DFT results

Q: What does LDA give for ZnNiV4 (P4/mmm)?
A: The electronic DOS in a window of about ±0.2 eV centered on the Fermi energy is 1.005 states/eV per atom.